Calculated properties

tetragonal AsHgLiO$_4$ (I$\bar{4}$, tetragonal) / optB86b-vdW / volume of the conventional unit cell (Z = 2) 207.6 Å³
tetragonal HfSiZr (I4/mmm, tetragonal) / SCAN / unit cell volume (Z = 4) 227.0 Å³ / volume per atom 18.92 Å³
trigonal Al$_3$CaLa$_2$O$_9$ (P$\bar{3}$c1, trigonal) / DFT (r2SCAN) / volume of the unit cell (Z = 2) 321.0 Å³
orthorhombic Hf$_6$STe (I222, orthorhombic) / DFT (r2SCAN) / unit cell volume (32 atoms) 655.1 Å³
hexagonal FeSb$_3$Zr$_5$ (P6$_3$/mcm, hexagonal) / DFT (r2SCAN) / unit-cell volume (Z = 2) 375.7 Å³
tetragonal Ru$_2$VZn (P4/mmm, tetragonal) / DFT (r2SCAN) / unit cell volume (Z = 1) 53.20 Å³
hexagonal AuLiTe (P6$_3$mc, hexagonal) / DFT-PBEsol / cell volume (Z = 2) 130.0 Å³ / volume per atom 21.66 Å³
tetragonal Cs$_2$LiP$_2$Y (P$\bar{4}$m2, tetragonal) / DFT (r2SCAN) / unit cell volume (Z = 1) 185.8 Å³
NaTlHg2Sb2 (P-3m1) / MACE-MPA-0+D3(BJ) (machine-learned potential) / unit cell volume (Z = 1) 164.2 Å³
Pb2MnO4 (P42/mbc) / r2SCAN+U / cell volume (28 atoms) 433.4 Å³
orthorhombic AsBa$_2$PSc$_2$ (Imma, orthorhombic) / hybrid DFT (HSE06) / cell volume 788.4 Å³ / number of formula units Z 4
tetragonal CdRh$_5$ (P4/mmm, tetragonal) / DFT-PBEsol / unit cell volume 85.73 Å³ / number of formula units Z 1 / volume per atom 14.29 Å³
monoclinic Br$_4$Cl$_2$InSr$_2$Tl (Pm, monoclinic) / vdW-DF3-opt1 / volume of the unit cell 325.9 Å³ / number of formula units Z 1
dhcp Al (P6$_3$/mmc, hexagonal) / DFT (r2SCAN) / unit cell volume 63.97 Å³ / number of atoms in the cell 4 / volume per atom 15.99 Å³
rhombohedral AlInN$_2$ (R$\bar{3}$m, rhombohedral) / DFT (LDA) / volume of the unit cell (hexagonal axes) 122.9 Å³ / number of atoms in the cell 12
monoclinic CdGe$_2$Na$_2$S$_6$ (Cc, monoclinic) / SCAN / unit cell volume (44 atoms) 1060 Å³ / volume per atom 24.08 Å³
orthorhombic GeNi$_4$Si$_3$ (Pmm2, orthorhombic) / DFT-PBEsol / volume of the unit cell 93.63 Å³ / number of formula units Z 1
ScRhCuAl (F-43m) / OFR2 / unit cell volume 235.3 Å³ / number of formula units Z 4
tetragonal In$_3$N$_7$Sc$_3$Y (I4mm, tetragonal) / DFT-PBE / volume of the unit cell 355.4 Å³ / number of atoms in the cell 28 / volume per atom 12.69 Å³
L12 MnNi$_3$ / DFT (r2SCAN) / cell volume V (4 atoms) 44.67 Å³
tetragonal O$_5$TiW (I4mm, tetragonal) / PET-OMAD-S (machine-learned potential) / unit cell volume (14 atoms) 243.3 Å³
rhombohedral GeSb$_2$Te$_4$ (R3m, rhombohedral) / r2SCAN+rVV10 / cell volume V (hexagonal axes, 21 atoms) 654.7 Å³
orthorhombic Fe$_4$Ni$_2$Pt (Cmmm, orthorhombic) / DFT (r2SCAN) / cell volume 1701 Å³ / number of formula units Z 20
tetragonal GeK$_3$NiSr (P4/nmm, tetragonal) / DFT (r2SCAN) / volume of the conventional unit cell (12 atoms) 558.6 Å³